C17H13FN2OS (space group P-1) by r²SCAN with spin–orbit coupling → SOC-induced valence-band spin splitting 0.00 meV, linear-in-k valence-band spin-splitting parameter 0.00 eV Å, magnitude of the conduction-band spin splitting 0.00 meV, spin-splitting coefficient α$_{CB}$ 0.00 eV Å
Al$_{0.5}$Ga$_{0.5}$As$_{0.9375}$Sb$_{0.0625}$/In$_{0.375}$Ga$_{0.625}$As$_{0.6875}$Sb$_{0.3125}$ heterostructure, (001) orientation, at the in-plane lattice constant of InP by HSE06 with spin–orbit coupling → band offset CBM(In$_{0.375}$Ga$_{0.625}$As$_{0.6875}$Sb$_{0.3125}$) − CBM(Al$_{0.5}$Ga$_{0.5}$As$_{0.9375}$Sb$_{0.0625}$) -0.507 eV, band offset VBM(Al$_{0.5}$Ga$_{0.5}$As$_{0.9375}$Sb$_{0.0625}$) − VBM(In$_{0.375}$Ga$_{0.625}$As$_{0.6875}$Sb$_{0.3125}$) -0.406 eV, computed energy gap of Al$_{0.5}$Ga$_{0.5}$As$_{0.9375}$Sb$_{0.0625}$ 1.348 eV, computed energy gap of In$_{0.375}$Ga$_{0.625}$As$_{0.6875}$Sb$_{0.3125}$ 0.435 eV
NbCo$_{2}$Ir (space group Cmcm, orthorhombic) by r²SCAN with spin–orbit coupling → Co orbital magnetic moment (spin quantization axis along b) 0.062 Bohr magnetons
MgY2F8 (space group C2/m) by DFT (PBEsol) → enthalpy of formation -4.0 eV/atom
Sr$_{5}$TeSe$_{4}$ (space group I4/m, tetragonal) by r²SCAN+rVV10 → averaged Sr self-IFC 74 N/m, averaged Te self-IFC 89 N/m, averaged Se self-IFC 70 N/m
AgAl$_{x}$Ga$_{1-x}$Se$_{2}$ (x = 0.625) (space group I$\bar{4}$2d, tetragonal), random substitutional alloy by r2SCAN meta-GGA → average volume per atom 25 A^3/atom
Tl$_{2}$Ag$_{2}$ThTe$_{4}$ (space group C2/m, monoclinic) by HSE06 hybrid DFT → computed smallest direct gap 1.39 eV, bandgap calculated with spin–orbit coupling (SOC) 1.28 eV, computed minimum direct band gap with spin-orbit coupling 1.28 eV
Pb3Cd2SeTe4 (space group R-3m) by MACE-MPA-0 (machine-learned potential) → lowest optical phonon frequency at Γ (imaginary shown as negative) 22.86 cm-1
Ba$_{3}$Zn$_{2}$As$_{4}$ (space group C2/m, monoclinic) by r²SCAN+rVV10 → reflectance at 450 nm 40 %, reflectance at 550 nm 39 %, reflectance at 633 nm 36 %, reflectance at 650 nm 36 %
monoclinic Ga$_{2}$O$_{3}$, complex of Ga-site Al and O-site S by HSE06 hybrid DFT (remark: Al_Ga–S_O(+6) can rearrange into a lower defect; Al_Ga–S_O(+6) may not be converged; the host may rearrange around Al_Ga–S_O(+6)) → μ$_{spin}$(q = +6) 0 Bohr magnetons
scheelite-type PbWO4 (space group I41/a) by PBE+U → enthalpy of formation -2.0 eV/atom; vs measured: formation enthalpy -1121.3 kJ/mol (tetragonal, 298 K)
CoSbP (space group Pbca, orthorhombic) by r2SCAN meta-GGA → r2SCAN E$_{g}$ w/o SOC 0.51 eV
NbN(100) (Fm$\bar{3}$m) on Zn$_{3}$P$_{2}$(001) (P4$_{2}$/nmc) by r²SCAN+rVV10 → shortest film–substrate distance 2.16 angstrom, interfacial dipole energy -1.17 eV
Ir$_{4}$Si$_{5}$(100) (P2$_{1}$/m) on InTe(110) (Fm$\bar{3}$m) by r²SCAN+rVV10 → ideal work of separation (W$_{sep}$) 1.29 J/m², shortest film–substrate distance 2.57 angstrom, work function of Ir$_{4}$Si$_{5}$ minus that of InTe 0.29 eV
FeGaSbO$_{6}$ (space group C2/c, monoclinic) by r²SCAN+U → first-order pressure coefficient of the electronic gap -14.1 meV/GPa, computed hydrostatic deformation potential of the gap (dE_g/dlnV) 2.50 eV, log-log slope of magnetic moment versus volume 0.08, bulk modulus B 177 GPa
Ba2NiPdZn6 (space group Fm-3m) by r2SCAN meta-GGA → L* (CIELAB colour) 77, redness (a*) -8, CIE 1976 b* coordinate -4, chroma C* 9
Al(OH)$_{2}$Br·2H$_{2}$O (space group C2/c, monoclinic) by r²SCAN+rVV10 and r²SCAN → electron Fröhlich coupling constant 2.35, polaron binding energy for electrons 136 meV, electron-polaron mass m$_{pol}$ 0.70 mₑ, average energy of the polar longitudinal-optic modes 56 meV
CaF$_{2}$(111) (Fm$\bar{3}$m) on Al$_{5}$C$_{3}$N(0001) (P6$_{3}$/mmc) by r²SCAN+rVV10 → ideal work of separation (W$_{sep}$) 0.452 J/m², shortest film–substrate distance 1.87 angstrom, interfacial dipole energy -1.03 eV
Y$_{3}$Ir$_{2}$Ga (space group P4/mmm, tetragonal) by r2SCAN meta-GGA → shear elastic modulus 29.7 GPa, Young's modulus E 81.5 GPa, Poisson coefficient 0.37, ρ 9.55 g/cm3, bulk modulus B 104 GPa, elastic anisotropy index Aᵁ 4.9
Co$_{2}$Ni$_{3}$Ag (space group P4/mmm, tetragonal), +1.5% (001) biaxial strain, out-of-plane dimension fixed by r2SCAN meta-GGA (remark: without LO-TO splitting) → highest-frequency Γ mode without LO–TO splitting 259 cm-1
La6YIn2 (space group C2/m) by r2SCAN meta-GGA → B$_{0}$ 34 GPa
ErV$_{2}$Ga$_{4}$ (space group I4/mmm, tetragonal) by r2SCAN meta-GGA → Er 5d PDOS at E$_{F}$ (states/eV/Er atom) 0.83, V 3d PDOS at E$_{F}$ (states/eV/V atom) 0.77, Ga 4s PDOS at E$_{F}$ (states/eV/Ga atom) 0.025, Ga 4p PDOS at E$_{F}$ (states/eV/Ga atom) 0.19
Cu$_{2}$ZnSnS$_{4}$ (space group I$\bar{4}$2m, tetragonal), Sn vacancy, under the most favorable growth conditions for the defect by r²SCAN with HSE06 band edges → formation energy (charge +2, Fermi level at VBM) 3.01 eV, formation energy (charge -1, Fermi level at VBM) 3.82 eV, formation energy (charge -2, Fermi level at VBM) 4.94 eV, formation energy (charge -3, Fermi level at VBM) 6.35 eV
Ag5Ga (space group C2/m) by r2SCAN meta-GGA → V$_{zz}$(Ga) -1.16 ×10²¹ V/m², EFG asymmetry parameter η at the Ga site 0.30, absolute value of the nuclear quadrupole coupling constant of gallium 4.81 MHz, highest pure quadrupole resonance frequency of gallium 2.44 MHz